First-principles data

formula; symmetry; method; result
ScHfCu; I4mm; PBEsol; cell volume (6 atoms) 110.1 Å³
K2Cu3Ge5O14; P-1; r2SCAN+U; cell volume (Z = 1) 325.0 Å³
ZrRhGe; F-43m; r2SCAN; "cell volume 227.8 Å³; number of atoms in the cell 12"
tetragonal CaYSe2; P4/mmm; r2SCAN; cell volume (4 atoms) 98.64 Å³
w-boron nitride; P6_3mc; revPBE; "cell volume (4 atoms) 24.06 Å³; volume per atom 6.016 Å³"
tetragonal NiFe; P4/mmm; MACE-MPA-0 (machine-learned potential); cell volume (6 atoms) 69.00 Å³
cubic rubidium sulfide; -; r2SCAN; cell volume (12 atoms) 473.2 Å³
tetragonal Sr2CaMg3; P4/mmm; PBEsol; "cell volume 201.3 Å³; number of atoms in the cell 6"
orthorhombic Cs2Ag2TiSe4; C222; r2SCAN+rVV10; "cell volume (Z = 2) 541.2 Å³; volume per atom 30.07 Å³"
Sb8SeS5Te6; Pm; PET-OMat-S+D3(BJ) (machine-learned potential); "cell volume 559.4 Å³; number of formula units Z 1"
monoclinic CSi2; Cm; LDA; cell volume (Z = 8) 312.3 Å³
rhombohedral PbSn; R-3m; PBE; cell volume (hexagonal axes, Z = 3) 180.7 Å³